Within rVV10, SnTa2TiS8 (P2/m) is found to have a unit cell volume of 255.5 Å³ and a number of formula units Z of 1.
Within r²SCAN, RuSeS (P2_13) is found to have a unit cell volume of 195.5 Å³ and a number of atoms in the cell of 12.
InGa2Hf3Se9 (P-31m) was studied in r2SCAN+rVV10, where its unit cell volume equals 767.4 Å³, its number of atoms in the cell equals 30 and its volume per atom equals 25.58 Å³.
Mo3W2Te6Cl6 (P1) was studied in r2SCAN+rVV10, where its unit cell volume (Z = 1) equals 424.0 Å³.
W2AlTlO8 (P-3m1) was studied in r²SCAN, where its unit cell volume (12 atoms) equals 199.1 Å³.
Within r²SCAN, loellingite iron diarsenide is found to have a unit cell volume of 89.98 Å³ and a number of atoms in the cell of 6.
Pt4Ti3Sb4 (I-42m) was studied in r²SCAN, where its unit cell volume (22 atoms) equals 469.3 Å³.
Rb2UO2Cl4·2H2O (P-1) was studied in r²SCAN, where its unit cell volume equals 299.1 Å³ and its number of formula units Z equals 1.
Within GGA-PBEsol, La2Y2GePTe2 (P2/m) is found to have a unit cell volume (8 atoms) of 225.4 Å³.
Y5Se7 (C2/m) was studied in GGA-PBEsol, where its unit cell volume equals 601.4 Å³ and its number of formula units Z equals 2.
Within PBE+D3(BJ), wurtzite ZnSe (P63mc) is found to have a unit cell volume of 90.76 Å³ and a number of formula units Z of 2.
Within optB88-vdW, Cu2ScYTe4 (P2/m) is found to have a unit cell volume (Z = 1) of 224.3 Å³ and a volume per atom of 28.03 Å³.
Within GGA-PBEsol, NbMgO3 (Cmcm) is found to have a unit cell volume (Z = 4) of 305.0 Å³ and a volume per atom of 15.25 Å³.
Within GGA-PBEsol, PbSnSeTe (P4/mmm) is found to have a unit cell volume (4 atoms) of 120.3 Å³.
Within HSE, In2Al3GaAs4P2 (Cm) is found to have a unit cell volume of 571.7 Å³, a number of atoms in the cell of 24 and a volume per atom of 23.82 Å³.
Within vdW-DF-cx, Zn2NBr (P3m1) is found to have a unit cell volume (4 atoms) of 70.83 Å³.
Within r²SCAN, titanium (Ti) (Fddd) is found to have a unit cell volume (8 atoms) of 137.6 Å³ and a volume per atom of 17.20 Å³.
Within r2SCAN+rVV10, Cu2NOF5 (Cc) is found to have a unit cell volume of 445.3 Å³, a number of formula units Z of 4 and a volume per atom of 12.37 Å³.
Zn2SnSeTe2 (Cm) was studied in GGA-PBEsol, where its unit cell volume equals 700.5 Å³ and its number of atoms in the cell equals 24.
PuCe6O12 (R-3) was studied in r2SCAN+U, where its unit cell volume (hexagonal axes, 57 atoms) equals 890.3 Å³ and its volume per atom equals 15.62 Å³.
Within r2SCAN+D3(BJ), HfSbTe4 (C2/m) is found to have a unit cell volume of 382.9 Å³ and a number of formula units Z of 2.
Within DFT-LDA, GaCaGeH (P3m1) is found to have a unit cell volume of 65.90 Å³ and a number of atoms in the cell of 4.
Within r²SCAN, Sr2MnZnO2Se2 (P3m1) is found to have a unit cell volume (Z = 1) of 169.7 Å³.
Sn4Mn6ZrGe2 (P6/mmm) was studied in GGA-PBE, where its unit cell volume (13 atoms) equals 213.2 Å³ and its volume per atom equals 16.40 Å³.
Within vdW-DF2, BiSbS2Te (P2/m) is found to have a unit cell volume of 315.7 Å³ and a number of atoms in the cell of 10.
Within B3PW91, ZnCd3STe3 (Amm2) is found to have a unit cell volume of 500.6 Å³ and a number of atoms in the cell of 16.
Mn2V2O7 (C2/m) was studied in DFT-LDA, where its unit cell volume (22 atoms) equals 253.9 Å³ and its volume per atom equals 11.54 Å³.
BiInBa6Sb (P-6) was studied in GGA-PBEsol, where its unit cell volume equals 377.7 Å³ and its number of atoms in the cell equals 9.
Zn2PdCo2 (P4_12_12) was studied in r²SCAN, where its unit cell volume (20 atoms) equals 255.0 Å³.
LiYO2 (P6_3/mmc) was studied in r²SCAN, where its unit cell volume equals 120.4 Å³ and its number of atoms in the cell equals 8.
Within HSEsol, HgAg16Ca7Te16 (C2/m) is found to have a unit cell volume of 2134 Å³ and a number of formula units Z of 2.
Within r²SCAN, CoFe7 (I4/mmm) is found to have a unit cell volume of 185.4 Å³, a number of atoms in the cell of 16 and a volume per atom of 11.59 Å³.